{"formula": "Sc₅Ni₂Ag", "sg": "I4/mcm", "xc": "DFT-r2SCAN", "ω_p [eV]": 1.92, "root-mean-square Fermi velocity [×10⁵ m/s]": 1.84, "resistivity–mean free path product (ρλ) [×10⁻¹⁶ Ω m²]": 28.1, "lowest plasma frequency ω_p [eV]": 1.83, "maximum plasma frequency [eV]": 2.08, "resistivity–mean free path product along the best axis [×10⁻¹⁶ Ω m²]": 27.1}
{"formula": "SnGeS₃", "sg": "P2₁/c", "xc": "r²SCAN+rVV10 with HSE06 band edges", "p-type limit of E_F − E_V [eV]": 0.25, "n-type Fermi-level limit below the conduction band edge [eV]": 0.92}
{"formula": "Ag₂LiSbTe₄", "sg": "I4̄2m", "xc": "PET-OMAD-S+D3(BJ) (machine-learned potential)", "isotropic shear modulus μ (Hill approximation) [GPa]": 10.28, "Young's modulus (Voigt–Reuss–Hill average) [GPa]": 28.24, "c11 [GPa]": 44.39, "c12 [GPa]": 30.97, "c13 [GPa]": 33.87, "c33 [GPa]": 52.20}
{"formula": "melilite-type Ba₂MnGe₂O₇", "xc": "r²SCAN+U", "energy above the convex hull [meV per atom]": 0.0, "ρ [g/cm³]": 4.85}
{"formula": "BaCuBe₂F₈", "sg": "C2/m", "xc": "r²SCAN+U", "cell volume per atom [A^3/atom]": 13.3}
{"formula": "Bi₂RuO₆", "sg": "C2/m", "xc": "DFT-r2SCAN", "stiffness matrix element C44 [GPa]": 61.5, "stiffness matrix element C55 [GPa]": 32.2, "stiffness matrix element C66 [GPa]": 70.4, "stiffness matrix element C15 [GPa]": -0.3, "stiffness matrix element C25 [GPa]": -0.8, "stiffness matrix element C35 [GPa]": -5.9}
{"formula": "NaZn₂GaCl₆", "sg": "C2/c", "xc": "r²SCAN+rVV10", "E(VB) − E(VB−1) [eV]": 0.07}
{"formula": "Mg₂ZnO₃", "sg": "Pnma", "case": "ion: Mn2+, site: Mg", "xc": "r²SCAN+U, scaled to measurement", "photoluminescence (PL) emission energy of divalent manganese from r2SCAN with a Hubbard U correction [eV]": 1.70}
{"formula": "CsAgPdF₆", "sg": "P312", "xc": "DFT-r2SCAN", "cell volume per atom [A^3/atom]": 20.8}
{"formula": "RhPSe", "sg": "Pmn21", "xc": "DFT-r2SCAN", "energy above the convex hull [meV per atom]": 45, "cohesive energy of the solid [eV per atom]": 4.50, "ρ [g/cm³]": 6.94, "observed": "RhPSe (pyrite type, P213): density 7.26 g/cm³ (298 K, ordered, X-ray density)"}
{"formula": "C2H8AgClN2O4", "sg": "P21/c", "xc": "r²SCAN+rVV10", "per-atom electron population of the occupied Ag(4d) states": 9.8, "VBM-referenced center of mass of the occupied Ag 4d partial DOS [eV]": -2.27, "per-atom electron population of the occupied C(2p) states": 2.9, "VBM-referenced center of mass of the occupied C 2p partial DOS [eV]": -5.62, "per-atom electron population of the occupied O(2p) states": 4.7, "VBM-referenced center of mass of the occupied O 2p partial DOS [eV]": -4.34}
{"formula": "SbNO", "sg": "I2₁2₁2₁", "case": "-1.5% uniaxial deformation along [001]", "xc": "DFT-r2SCAN", "hole eff. mass (directional harmonic avg.) [m_0]": 2.982, "E_strain [meV per atom]": 0.207, "uniaxial stress σ (positive in tension) [GPa]": -0.220}
{"formula": "TaNb₁₄In", "sg": "P4/mmm", "xc": "DFT-r2SCAN", "cell volume per atom [A^3/atom]": 18.2}
{"formula": "YAgOS", "sg": "R-3m", "xc": "DFT-r2SCAN", "energy above the convex hull [meV per atom]": 69, "cohesive energy of the solid [eV per atom]": 5.37, "ρ [g/cm³]": 5.85}
{"formula": "Dy₅Mg₂₄", "sg": "I4̄3m", "xc": "DFT-r2SCAN", "Fermi-level DOS projected onto Dy 5d orbitals (per eV per Dy atom)": 1.68}
{"formula": "Tl₂SiF₆ (331) surface", "sg": "Fm3̄m", "xc": "r²SCAN+rVV10", "specific surface energy [J m⁻²]": 0.24}